MgRuGa2 in P21/c by r2SCAN meta-GGA => quadrupole coupling size (Ru) 58.8 MHz, highest NQR line (Ru) 17.6 MHz
KNa2Ag2Br5 in C2/m by r2SCAN+rVV10 => quadrupole coupling size (Na) 0.256 MHz, highest NQR line (Na) 0.143 MHz, field gradient Vzz (Ag) 3.16 ×10²¹ V/m², field gradient's asymmetry (Ag) 0.36
Au8Zn2Sb in C2/m by r2SCAN meta-GGA => quadrupole coupling size (Sb) 77.1 MHz, highest NQR line (Sb) 22.3 MHz
CeGdCu2O2Te2 in P4mm by r2SCAN meta-GGA => quadrupole coupling size (Cu) 3.26 MHz, highest NQR line (Cu) 1.70 MHz, field gradient Vzz (O) -0.94 ×10²¹ V/m², field gradient's asymmetry (O) 0.33, quadrupole coupling size (O) 0.579 MHz, highest NQR line (O) 0.170 MHz
ZnTiAs2O6 in Cm by r2SCAN meta-GGA => quadrupole coupling size (Ti) 27.8 MHz, highest NQR line (Ti) 5.64 MHz
Ta2NbAu2 in I4/mmm by r2SCAN meta-GGA => quadrupole coupling size (Nb) 54.3 MHz, highest NQR line (Nb) 9.04 MHz
Ag2AlGeSe4 in I-4 by r2SCAN+rVV10 => quadrupole coupling size (Ge) 2.50 MHz, highest NQR line (Ge) 0.417 MHz, field gradient Vzz (Se) 16.6 ×10²¹ V/m², field gradient's asymmetry (Se) 0.81
MgZrAu in P-62m by r2SCAN meta-GGA => quadrupole coupling size (Zr) 23.9 MHz, highest NQR line (Zr) 6.52 MHz
HfTiPd in I4mm by r2SCAN meta-GGA => quadrupole coupling size (Ti) 10.8 MHz, highest NQR line (Ti) 2.30 MHz, field gradient Vzz (Pd) -6.62 ×10²¹ V/m², field gradient's asymmetry (Pd) 0.00, quadrupole coupling size (Pd) 106 MHz, highest NQR line (Pd) 31.7 MHz
Li2Cu2ZrS4 in C2/m by r2SCAN meta-GGA => quadrupole coupling size (Cu) 4.92 MHz, highest NQR line (Cu) 2.62 MHz, field gradient Vzz (Zr) 3.38 ×10²¹ V/m², field gradient's asymmetry (Zr) 0.53, quadrupole coupling size (Zr) 14.4 MHz, highest NQR line (Zr) 4.11 MHz
Ba2Pd2Si in Fdd2 by r2SCAN meta-GGA => quadrupole coupling size (Pd) 254 MHz, highest NQR line (Pd) 72.0 MHz, field gradient Vzz (Si) -1.63 ×10²¹ V/m², field gradient's asymmetry (Si) 0.79
RbGaZrCl6 in P-31c by r2SCAN+rVV10 => quadrupole coupling size (Ga) 4.00 MHz, highest NQR line (Ga) 2.00 MHz, field gradient Vzz (Zr) 0.143 ×10²¹ V/m², field gradient's asymmetry (Zr) 0.00, quadrupole coupling size (Zr) 0.608 MHz, highest NQR line (Zr) 0.182 MHz